Computed values

Within DFT-PBEsol, LaYO3 (space group P2_1/m) is found to have a unit cell volume of 145.6 Å³, a number of formula units Z of 2 and a volume per atom of 14.56 Å³.
Sr2HfSnO6 (space group P4/mcc) was studied in MACE-MPA-0 (machine-learned potential), where its unit cell volume (20 atoms) equals 276.1 Å³.
BaPtAl4Si2 (space group P4/mmm) was studied in DFT-r2SCAN, where its unit cell volume (Z = 1) equals 154.2 Å³ and its volume per atom equals 19.27 Å³.
Within TM, YZrBi (space group I4/mmm) is found to have a unit cell volume of 311.6 Å³ and a number of atoms in the cell of 12.
Cs2AlCl5 (space group I4mm) was studied in AM05, where its unit cell volume (16 atoms) equals 571.4 Å³.
Within AM05, MgCd3Te4 (space group I-42m) is found to have a unit cell volume of 555.3 Å³ and a number of atoms in the cell of 16.
Within DFT-r2SCAN, ScNbSi2 (space group Pmc2_1) is found to have a unit cell volume (8 atoms) of 130.3 Å³.
Tl2MoO2S2 (space group C2/c) was studied in HSE12s, where its unit cell volume (28 atoms) equals 721.1 Å³.
Within r2SCAN+rVV10, chalcopyrite AgFeSe2 is found to have a unit cell volume (Z = 4) of 377.6 Å³ and a volume per atom of 23.60 Å³.
TaNbO2I4 (space group P1) was studied in r2SCAN+rVV10, where its unit cell volume equals 215.6 Å³ and its number of atoms in the cell equals 8.
NaTaO3 (space group R3c) was studied in DFT-PBEsol, where its unit cell volume (hexagonal axes, Z = 6) equals 356.6 Å³.
LuYIn4Ga2 (space group Pmm2) was studied in DFT-PBEsol, where its unit cell volume (Z = 1) equals 173.2 Å³.
LiC2O2 (space group C2/m) was studied in DFT (LDA), where its unit cell volume (20 atoms) equals 207.8 Å³ and its volume per atom equals 10.39 Å³.
LaNbRuGe2 (space group I-4m2) was studied in DFT-r2SCAN, where its unit cell volume equals 197.8 Å³ and its number of formula units Z equals 2.
Zn3InSb3 (space group R-3) was studied in r2SCAN+rVV10, where its unit cell volume (hexagonal axes) equals 1053 Å³ and its number of formula units Z equals 6.
Within DFT-r2SCAN, TaVRuAl (space group F-43m) is found to have a unit cell volume (16 atoms) of 240.2 Å³ and a volume per atom of 15.01 Å³.
Li4ZnGe2Te3S4 (space group Cc) was studied in r2SCAN+rVV10, where its unit cell volume equals 1323 Å³ and its number of formula units Z equals 4.
Within DFT-HSE06, Li2ZnGeS4 (space group I-42m) is found to have a unit cell volume of 316.3 Å³ and a number of atoms in the cell of 16.
Ti5Nb5Ge6 (space group Amm2) was studied in CHGNet 0.3.0 (machine-learned potential), where its unit cell volume equals 544.3 Å³ and its number of atoms in the cell equals 32.
KAlSi2S6 (space group P1) was studied in r2SCAN+rVV10, where its unit cell volume equals 225.5 Å³ and its number of atoms in the cell equals 10.
Within DFT-r2SCAN, Sc2InN (space group P6_3/mmc) is found to have a unit cell volume of 137.2 Å³ and a number of atoms in the cell of 8.
Al5N3As2 (space group R3m) was studied in DFT-PBEsol (remark: doubtful: this method may have relaxed the cell to another structure than the given one), where its unit cell volume (hexagonal axes) equals 423.7 Å³ and its number of formula units Z equals 3.
Within revTPSS, scheelite-type BaMoO4 (space group I4_1/a) is found to have a unit cell volume (Z = 4) of 404.2 Å³.
MgZnSe2 (space group I-42d) was studied in MACE-MPA-0 (machine-learned potential), where its unit cell volume (16 atoms) equals 407.1 Å³.